Computed values

Task: estimate the r2SCAN+rVV10 result for Hg4SSeTe2 (I-42m).
Answer: percent change of axes for 1 percent of volume (a) 0.32 and percent change of axes for 1 percent of volume (c) 0.36

Q: What does HSE give for Ag6MgSn2 (P42/mnm)?
A: The computed band gap is 0.0 eV.

Task: estimate the r²SCAN result for SrZn(SO4)2 (R-3).
Answer: computed least direct gap 6.36 eV

Q: What does MACE-MPA-0 (machine-learned potential) give for Ti6InSi (P-6m2)?
A: The lowest optical phonon at the zone centre (negative if imaginary) is 98.55 cm⁻¹.

Task: estimate the r²SCAN result for LuTc2 (P63/mmc).
Answer: mean interband ε2 from 800 to 2500 nm 62

Task: estimate the r²SCAN result for B6BrK3O10 (R3m) (at a temperature of 600 K).
Answer: lattice thermal conductivity 1.5 W/(m K), isotopically pure lattice thermal conductivity 1.5 W/(m K), lattice thermal conductivity in 100 nm grains 1.4 W/(m K), lattice thermal diffusivity 0.59 mm²/s, isochoric heat capacity 2.59 MJ/(m³ K) and heat capacity weighted anharmonic linewidth percent of frequency 5.3

Task: estimate the r²SCAN result for Y3HfIr4 (P4/mmm).
Answer: wavelength (dip in reflectance) 420 nm and reflectance (dip in reflectance) 34 %

Q: What does r²SCAN give for Fe7P4 (P-6m2)?
A: The shear modulus is 88.6 GPa, the Young's modulus is 224 GPa, the Poisson ratio is 0.26, the density is 6.72 g/cm³, the hydrostatic bulk modulus is 158 GPa and the universal anisotropy index is 0.02.

Q: What does mTASK give for RbTlI2 (R-3m) (remark: doubtful)?
A: The hole mass (harmonic mean over directions) is 1.780 m_e.

Q: What does r²SCAN give for the (010) surface of HfN5Y5 (C2/m)?
A: The surface energy is 1.0 J/m2.

Task: estimate the r2SCAN+rVV10 result for AsCsSe2 (P21/c).
Answer: mean Bader basin volume (Cs) 37.9 Å³, mean Bader basin volume (As) 22.7 Å³ and mean Bader basin volume (Se) 36.6 Å³

Task: estimate the r2SCAN+U result for GaMoO4 (I41md).
Answer: rms displacement along one axis at 0 K (Ga) 0.036 Å, rms displacement along one axis at 0 K (Mo) 0.031 Å and rms displacement along one axis at 0 K (O) 0.053 Å